Calculated properties

At the r2SCAN meta-GGA level, orthorhombic V₂InO₅ (space group Cmcm, no. 63) shows a mean-field ordering temperature of 365 K, a paramagnetic Curie temperature θp of 365 K and a total magnon bandwidth W_mag of 250 meV.

According to r2SCAN meta-GGA, Ba2NiO4 (space group I4/mmm) has a mean-field ordering temperature of 534 K, a paramagnetic Curie temperature θp of 534 K and a total magnon bandwidth W_mag of 735 meV.

According to r2SCAN meta-GGA, Ca2PdNbO6 (space group P21/m) has a mean-field ordering temperature of 92 K, a paramagnetic Curie temperature θp of -97 K, a total magnon bandwidth W_mag of 60 meV, a maximum magnon velocity of 66 km/s and a magnon velocity (minimum) of 5.0 km/s.

At the r2SCAN meta-GGA level, hexagonal MnLa₄OS₆ (space group P6₃mc, no. 186) shows a mean-field ordering temperature of 108 K, a paramagnetic Curie temperature θp of -117 K, a total magnon bandwidth W_mag of 11 meV and a maximum magnon velocity of 5.6 km/s.